Simulation summary

Compound; Symmetry; System; Method; Bulk modulus [GPa]; measured
Cd2 Hg4 S5 Se1; Cm; -; GGA-PBEsol; 58; -
Mn3RhSe6 (manganese rhodium selenide); R3; -; r²SCAN; 76; -
AlB2 (aluminum diboride); P6/mmm; in the unit cell of MgB2; GGA-PBEsol; 119; unstrained AlB2 (P6/mmm): bulk modulus = 170 GPa
intermetallic MgZr12Al3; P4/mmm; -; r²SCAN; 97; -
BiCuHf2N4 (bismuth copper hafnium nitride); Cmcm; -; PET-OMat-S (machine-learned potential); 80; -
K3AlGa2O6 (potassium aluminum gallium oxide); C2/m; -; GGA-PBEsol; 122; -
CsHf5Zr4N10 (cesium hafnium zirconium nitride); R-3m; -; r²SCAN; 210; -
InGeO3; P-31m; -; r²SCAN; 115; -
Ga2VO4; P4122; -; r2SCAN+U; 202; -
TaTe3 (tantalum telluride); P2_1/m; -; r2SCAN+rVV10; 30; -
intermetallic Ca4Cu3Zn; Pmm2; -; r²SCAN; 38; -
Be2 P2 S1 Si1; I-4m2; -; r²SCAN; 99; -
InSnTe2 (indium tin telluride); P4/mmm; -; r²SCAN; 44; -
SrAuScSe3 (strontium gold scandium selenide); P2_1/m; -; r²SCAN; 53; -
RuRe3; P21/m; -; PET-OMat-S (machine-learned potential); 322; -
CrB-type ThIr; -; -; r²SCAN; 139; -